formula, space group, case, theory, remark, result
GaHf2Pd2Sb, "I-42d, tetragonal", -, r2SCAN, -, "ratio of bulk modulus to shear modulus 2.28; longitudinal acoustic velocity 4.55 km s⁻¹; transverse sound velocity 2.39 km s⁻¹; vm 2.68 km s⁻¹; θD 293 K; κph,min 0.70 W m⁻¹ K⁻¹"
GdInNi, "P-62m, hexagonal", -, r2SCAN, -, G 37.6 GPa; Young's modulus 99.0 GPa; Poisson's ratio σ 0.32; crystallographic density Dx 8.98 g/cm^3; K 89.8 GPa; universal elastic anisotropy (AU) 1.1
rock-salt MgO(100) deposited on cubic GeTe(100), -, -, r2SCAN+rVV10, -, ideal work of separation (W_sep) 0.422 J/m2; shortest distance across the interface 3.21 angstrom; dipole potential step across the interface 0.123 eV
NaAlSe2, I-42d, -, r2SCAN, -, electron effective mass 0.24 m_0
F6KNaSn, "Pna2_1, orthorhombic", -, r2SCAN, -, static dielectric constant 4.8
Hf2N2S, "P-3m1, trigonal", under uniaxial strain of +0.75% in the [0001] direction, vdW-DF-cx, -, "strain-induced change in total energy 0.549 meV atom⁻¹; uniaxial stress (+ tensile, − compressive) 1.628 GPa"
As4BeSiSnZn, "I-4, tetragonal", -, PBEsol, -, frequency of the lowest Γ-point optical mode (negative values denote imaginary frequencies) 82.71 cm-1
B2CaLaNi6Pd2, "P6/mmm, hexagonal", -, r2SCAN, -, optical absorption per unit volume of a small spherical particle in water between 400 and 700 nm 16 μm²/μm³; optical absorption per unit volume of a small spherical particle in water between 700 and 1350 nm 6.1 μm²/μm³
Zr3Ni3Sb4, I-43d, interstitial H, r2SCAN, -, E_bind (single H interstitial) -1.06 eV; volume occupied by a single inserted H atom 3.9 Å3; change in total cell magnetisation on addition of one hydrogen atom 0.00 Bohr magnetons
OPu, "R-3m, rhombohedral", -, rVV10+U, doubtful, calculated band gap 0.00 eV
CoS8Ti4, "C2/m, monoclinic", -, r2SCAN, -, magnetic moment per atom 0.11 μB/atom
Ga4Ir3Ru, "Pmmm, orthorhombic", -, r2SCAN, "metallic, and in good metals electrons carry most of the heat", "ratio of bulk modulus to shear modulus 2.46; longitudinal acoustic velocity 5.09 km s⁻¹; transverse sound velocity 2.61 km s⁻¹; vm 2.93 km s⁻¹; θD 364 K; κph,min 1.0 W m⁻¹ K⁻¹"